Crystal & Space group & experiment & Functional & Remark & Result \\
\hline
NbSbO4 & Pna21 & refractive index 2.46 (stibiocolumbite, at 589 nm, greatest principal value) & HSE06 hybrid DFT & of the electrons alone, at long wavelengths & RI 2.25; Δn 0.0444 \\
AlN & F-43m & AlN (P63mc): refractive index 2.043 (extrapolated to infinite wavelength) & r2SCAN meta-GGA & - & RI 2.063 \\